DFT results

| Formula | Space group | System | Theory | Work function [eV] |
|---|---|---|---|---|
| PtCu<sub>2</sub>Al | I-4m2, tetragonal | (100) slab, 7.5 Å thick film | rev-vdW-DF2 | 4.85 |
| Hf3Zn4Ga4 | Immm | (001) surface | r2SCAN | 4.46 |